Simulation summary

Ag2CdO4Si (I-4) | r2SCAN meta-GGA | field gradient Vzz (Cd) 19.5 ×10²¹ V/m² | field gradient's asymmetry (Cd) 0.00 | field gradient Vzz (Si) -0.122 ×10²¹ V/m² | field gradient's asymmetry (Si) 0.00 | field gradient Vzz (O) -3.58 ×10²¹ V/m² | field gradient's asymmetry (O) 0.77
Hf3N6YZr2 (C2/m) | r2SCAN meta-GGA | field gradient Vzz (Y) -2.45 ×10²¹ V/m² | field gradient's asymmetry (Y) 0.52 | field gradient Vzz (Zr) -1.54 ×10²¹ V/m² | field gradient's asymmetry (Zr) 0.04 | quadrupole coupling size (Zr) 6.53 MHz | highest NQR line (Zr) 1.96 MHz
In6Ni6Sr (Immm) | r2SCAN meta-GGA | field gradient Vzz (Sr) -2.10 ×10²¹ V/m² | field gradient's asymmetry (Sr) 0.28 | quadrupole coupling size (Sr) 15.5 MHz | highest NQR line (Sr) 2.57 MHz
Cs2KScBr6 (Fm-3m) | r2SCAN+rVV10 | field gradient Vzz (Cs) 0.00 ×10²¹ V/m² | field gradient Vzz (K) 0.00 ×10²¹ V/m² | field gradient Vzz (Sc) 0.00 ×10²¹ V/m² | field gradient Vzz (Br) 10.1 ×10²¹ V/m² | field gradient's asymmetry (Br) 0.00 | quadrupole coupling size (Br) 75.5 MHz
Hf3MgPd4 (P4/mmm) | r2SCAN meta-GGA | field gradient Vzz (Mg) 0.09 ×10²¹ V/m² | field gradient's asymmetry (Mg) 0.00 | quadrupole coupling size (Mg) 0.444 MHz | highest NQR line (Mg) 0.133 MHz | field gradient Vzz (Pd) -0.19 ×10²¹ V/m² | field gradient's asymmetry (Pd) 0.68
AlAu3La2Zn4 (P-4m2) | r2SCAN meta-GGA | field gradient Vzz (La) 6.06 ×10²¹ V/m² | field gradient's asymmetry (La) 0.10 | quadrupole coupling size (La) 30.2 MHz | highest NQR line (La) 6.46 MHz | field gradient Vzz (Al) -2.15 ×10²¹ V/m² | field gradient's asymmetry (Al) 0.00
CaGaRh (P4/nmm) | r2SCAN meta-GGA | field gradient Vzz (Ga) 0.10 ×10²¹ V/m² | field gradient's asymmetry (Ga) 0.00 | quadrupole coupling size (Ga) 0.400 MHz | highest NQR line (Ga) 0.200 MHz
As4Ca3Ni2Zn2 (P-3m1) | r2SCAN meta-GGA | field gradient Vzz (Zn) 1.80 ×10²¹ V/m² | field gradient's asymmetry (Zn) 0.00 | quadrupole coupling size (Zn) 5.32 MHz | highest NQR line (Zn) 1.60 MHz